Computed values

crystal  space group  system  functional  result
NbV4W5  P4/mmm  (110) surface, 8.7 Å film  HSEsol  computed Eg 0.0 eV
MnNb₃Rh₄  Pmma  -  r²SCAN  Nb 4d partial density of states at the Fermi level per eV per Nb atom 0.88; Mn 3d partial density of states at the Fermi level per eV per Mn atom 0.44; Rh 4d partial density of states at the Fermi level per eV per Rh atom 0.41